Task: estimate the DFT (r2SCAN) result for GdSH in P6₃/mmc.
Answer: formation energy per atom -1.75 eV/atom

Task: estimate the DFT (r2SCAN) result for Fe₄CoRhSi₂ (iron cobalt rhodium silicide) in P-4m2.
Answer: EFG tensor eigenvalue Vzz for Si 0.60 ×10²¹ V/m² and (Vxx − Vyy)/Vzz at the Si site 0.43

Q: What does DFT (r2SCAN) give for Sc4Ir7Ge6 in Im-3m?
A: The CIELAB lightness L* is 77, the color coordinate a* is -5, the b* value is 1 and the chroma (C*ab) is 5.

Q: What does r²SCAN with HSE06 band edges give for Vac_B in Mg₂B₂₄C in P-4n2 (site multiplicity 8, Wyckoff letter i, coordinates 0.08, 0.33, 0.6)?
A: The no-phonon line energy for hole trapping by the defect in charge state -2 is 1.94 eV, the dFC (hole capture, initial charge state -2) is 0.29 eV, the average phonon energy ⟨ħω⟩ for hole trapping at a defect of charge -2 is 80 meV and the luminescence band maximum for radiative capture of a hole by the defect with charge -2 is 1.65 eV.

Q: What does r²SCAN+rVV10 give for GeTaWS₇ in P1?
A: The formation energy per atom is -0.70 eV/atom.

Q: What does r²SCAN+rVV10 give for Fm-3m NaH (100) grown on R-3 MnTiO₃ (01-12)?
A: The interface separation energy is 0.726 J/m^2, the shortest film–substrate distance is 1.93 Å and the interface dipole (ID) is -2.06 eV.

Task: estimate the a learned potential result for amorphous Al32Si32Ta22Y14 oxide.
Answer: density 4.160 g/cm³, number density n 72.191 atoms/nm³ and cation coordination number (average) 4.781

Task: estimate the DFT (r2SCAN) result for the intermetallic TaPdZn₂ (110) surface in P4/mmm (d_slab = 8.1 Å).
Answer: density of electronic states g(E) within roughly 0.2 eV on either side of the Fermi level 0.586 states/eV per atom

Task: estimate the DFT (r2SCAN) result for amorphous Be0.7Ga0.3O1.15 on GaN (remark: a learned potential made the glass).
Answer: density of the dielectric 3.323 g/cm³ and electronic dielectric constant of the gate insulator 2.803

Q: What does DFT (r2SCAN) give for La₀.₆₂Al₀.₂₂Si₀.₁₆O₁.₅₈ glass (remark: a learned potential made the glass)?
A: The energy of formation per atom is -3.460 eV/atom.

Q: What does DFT (r2SCAN) give for Cu₂GaAlSe₄ (copper gallium aluminum selenide) in I-4 (remark: signs depend on the cell's orientation)?
A: The piezoelectric coefficient d14 is -0.5 pC/N, the piezoelectric coefficient d15 is 0.8 pC/N, the piezoelectric coefficient d31 is 0.4 pC/N and the piezoelectric coefficient d36 is -0.2 pC/N.

Q: What does DFT (PBEsol) give for Si₅C in P2/m ((001) plane strained biaxially by -1.5%)?
A: The density of electronic states g(E) within roughly 0.4 eV on either side of the Fermi level is 0.145 states/eV per atom.